DFT results

r2SCAN run on Ca2AgAu in Pmc2_1, orthorhombic finished: energy above the convex hull = 0.0 meV atom⁻¹, cohesive energy Ec = 3.20 eV/atom, density of states at the Fermi energy = 0.50 per eV per atom, γ_band = 4.72 mJ/(mol K²), calculated density = 6.19 g/cm³, DFT+SOC formation energy = -0.591 eV/atom
PET-MAD, harmonic, on a structure that the potential relaxed and DFT didn't run on Pd2AuGaO5 in P2_1/m, monoclinic finished: ω_upper/ω_lower of the lowest phonon gap (MLIP, 1 if none) = 1.06, vibrational zero-point energy calculated with a machine learning force field = 66.8 meV atom⁻¹, harmonic lattice entropy at 298 K from ML force field phonons = 181.8 J/(mol K)
r2SCAN run on CsCl-type SmTl finished: phonon entropy Sph(50 K) = 26.8 J/(mol K), phonon entropy Sph(100 K) = 54.8 J/(mol K), phonon entropy Sph(200 K) = 87.4 J/(mol K), phonon entropy Sph(298 K) = 107.0 J/(mol K), phonon entropy Sph(600 K) = 141.6 J/(mol K), phonon entropy Sph(1000 K) = 167.0 J/(mol K)
r2SCAN run on TiPtAl in P6_3/mmc, hexagonal finished: energy above the convex hull = 29 meV atom⁻¹, cohesive energy Ec = 5.62 eV/atom, density of states at the Fermi energy = 0.36 per eV per atom, γ_band = 2.52 mJ/(mol K²), calculated density = 9.58 g/cm³, DFT+SOC formation energy = -0.961 eV/atom
r2SCAN run on Sr6PtAg2N in P2_1/c, monoclinic finished: energy above the convex hull = 76 meV atom⁻¹, cohesive energy Ec = 3.16 eV/atom, density of states at the Fermi energy = 0.65 per eV per atom, γ_band = 15.2 mJ/(mol K²), calculated density = 4.98 g/cm³, DFT+SOC formation energy = -0.443 eV/atom
r2SCAN+U run on HfV2F8 in C2/m, monoclinic finished: phonon entropy Sph(50 K) = 22 J/(mol K), phonon entropy Sph(100 K) = 74 J/(mol K), phonon entropy Sph(200 K) = 180 J/(mol K), phonon entropy Sph(298 K) = 266 J/(mol K), phonon entropy Sph(600 K) = 440 J/(mol K), phonon entropy Sph(1000 K) = 575 J/(mol K)
PBEsol+DMFT run on Hf3RuZn2 in P4/mmm, tetragonal finished: Sommerfeld coefficient γ = 4.458 mJ/(mol K²)
r2SCAN run on La3NiGe3 in C2/m finished: energy above the convex hull = 55 meV atom⁻¹, cohesive energy Ec = 4.85 eV/atom, density of states at the Fermi energy = 0.50 per eV per atom, γ_band = 8.19 mJ/(mol K²), calculated density = 6.81 g/cm³
PBEsol+DMFT run on Co3Ga in Pm-3m, cubic, biaxially strained by +2% in the (001) plane finished: Sommerfeld coefficient γ = 50.84 mJ/(mol K²)
r2SCAN+rVV10 run on Ca2LaSe3 in P-3m1, trigonal finished: energy above the convex hull = 35 meV atom⁻¹, cohesive energy Ec = 5.07 eV/atom, density of states at the Fermi energy = 0.27 per eV per atom, γ_band = 3.84 mJ/(mol K²), calculated density = 4.76 g/cm³
r2SCAN run on Mg6In5Ga in C2/m, monoclinic finished: energy above the convex hull = 40 meV atom⁻¹, cohesive energy Ec = 2.19 eV/atom, density of states at the Fermi energy = 0.35 per eV per atom, γ_band = 10.1 mJ/(mol K²), calculated density = 4.83 g/cm³
PBEsol+DMFT run on PdAgO2 in P2/m, monoclinic, (001)-oriented surface, 19.6 Å slab finished: Sommerfeld coefficient γ = 8.084 mJ/(mol K²)